Ba3TaTi2O9 (space group P4/mmm)
functional: PBEsol
total magnetic moment: 0.00 μB/formula unit

IrPTe (space group Pmn21)
functional: r2SCAN+D4
total magnetic moment: 0.00 μB per formula unit

CaMn2Ga2 (space group I4/mmm)
functional: PBE
remark: another spin order may be lower
total spin moment: 5.48 μB/formula unit

BiGeTe3 (space group P-31m)
functional: rev-vdW-DF2
magnetic moment: 0.00 μB/formula unit

wolframite-type FeVO4 (space group P2/c)
functional: HLE17
remark: other calculations of this phase find no net moment
net moment: 5.00 μB/formula unit

Cr4MoWS4Se8 (space group Cm)
functional: PBEsol
net moment: 0.00 μB per formula unit

Mg4Ti2Ta3N9 (space group C2/m)
functional: r²SCAN
magnetic moment: 0.00 μB/formula unit

LiRhAl2 (space group P-3m1)
functional: r²SCAN
magnetic moment: 0.00 μB per formula unit

VHfTaS6 (space group R3)
functional: v2-sregTM
remark: another spin order may be lower
magnetic moment: 1.99 μB per formula unit

Hf3InC (space group Pm-3m)
functional: PBEsol
net magnetic moment: 0.00 μB/formula unit

RbLiCd3S4 (space group R3m)
functional: r²SCAN
magnetic moment: 0.00 μB/formula unit

PtAl2Br8 (space group C2/m)
functional: r2SCAN+rVV10
magnetic moment per formula unit: 0.00 μB

YMg11Ni (space group C2/m)
functional: r²SCAN
total spin moment: 0.00 μB per formula unit

Ti2CoPd3Ge3 (space group Amm2)
functional: HSE06
remark: another spin order may be lower
total magnetic moment per formula unit: 3.93 μB

Ta2Fe3Ga (space group P63/mmc)
functional: r²SCAN
total spin moment per formula unit: 0.00 μB

IrVO4 (space group Cc)
functional: r²SCAN
total magnetic moment: 0.00 μB per formula unit

Sr3Fe2O4Cl2 (space group I4/mmm)
functional: BEEF-vdW
remark: other calculations of this phase find no net moment
magnetic moment per formula unit: 6.80 μB

BaPd3Si5 (space group Cm)
functional: r²SCAN
magnetic moment: 0.00 μB per formula unit

NdNi4Si (space group Cmmm)
functional: PBEsol
remark: other calculations of this phase find no net moment
magnetic moment: 3.08 μB per formula unit

CeIr2 (space group Fd-3m)
functional: r2SCAN-L
magnetic moment per formula unit: 0.00 μB

Sr3Pd2Au3 (space group P-62m)
functional: r²SCAN
magnetic moment: 0.00 μB per formula unit

Ho2CN2O2 (space group P-3m1)
functional: PBEsol
remark: other calculations of this phase find no net moment
magnetic moment: 8.00 μB per formula unit

HgF2 (space group P4/mmm)
functional: r²SCAN
total spin moment: 0.00 μB per formula unit

NaSbF6 (space group R-3)
functional: r2SCAN+rVV10
net moment: 0.00 μB per formula unit